Computed values

According to r2SCAN, triclinic RaH<sub>2</sub>SiP<sub>4</sub>O<sub>14</sub> [P-1] has a theoretical smallest valence-to-conduction band separation at the same k-point of 6.50 eV and a theoretical band gap with SOC of 6.51 eV.

At the HSE06 with spin-orbit coupling level, AuI [P4/nmm] shows a HSE06 direct–fundamental gap difference including SOC of 0.00 eV and a SOC-induced band gap narrowing (HSE06) of 0.30 eV.

According to r2SCAN, the (001) facet of tetragonal cupric chromite [I4<sub>1</sub>/amd] (outermost layer a half-occupied layer of Cu, subsurface Cr<sub>2</sub>O<sub>4</sub>) has an averaged surface energy E<sub>surf</sub> of 1.25 J m⁻² and a mean tensile surface stress averaged over in-plane directions of 1.6 N/m.

According to HSE06+D3, hexagonal zinc telluride [P6<sub>4</sub>22] has a magnetic moment per atom of 0.00 μ_B/atom.

According to r2SCAN+rVV10, monoclinic Ba<sub>4</sub>AgI<sub>2</sub>Br [P2/m] has an Ag-4d N(E<sub>F</sub>) per eV per Ag atom of 0.040, a Ba-5d N(E<sub>F</sub>) per eV per Ba atom of 0.81, an I-5p N(E<sub>F</sub>) per eV per I atom of 0.050 and a Br-4p N(E<sub>F</sub>) per eV per Br atom of 0.031.

At the r2SCAN shifted to the HSE06 gap + spin-orbit coupling level, monoclinic Ba<sub>3</sub>BiSb [P2<sub>1</sub>/c] shows a theoretical energy difference ΔE (absorption onset minus band gap) of 0.32 eV, an E<sub>onset</sub> (direct absorption, α = 10/μm) of 1.42 eV, a coefficient of direct absorption for 589 nm light of 30 per μm and a limiting efficiency of a 0.5-micrometre-thick solar cell based on the direct absorption spectrum of 19.4 %.

According to r2SCAN, orthorhombic bismuth indate [Pna2<sub>1</sub>] has a phonon contribution to the Helmholtz free energy (T = 50 K) of 51 meV atom⁻¹, a phonon contribution to the Helmholtz free energy (T = 100 K) of 49 meV atom⁻¹, a phonon contribution to the Helmholtz free energy (T = 200 K) of 35 meV atom⁻¹, a phonon contribution to the Helmholtz free energy (T = 298 K) of 13 meV atom⁻¹, a phonon contribution to the Helmholtz free energy (T = 600 K) of -93 meV atom⁻¹ and a phonon contribution to the Helmholtz free energy (T = 1000 K) of -291 meV atom⁻¹.

At the PBEsol level, orthorhombic BaPtAl<sub>2</sub> [Cmcm] shows a density of states N(E) averaged over approximately E<sub>F</sub> ± 0.4 eV of 0.547 states/eV per atom.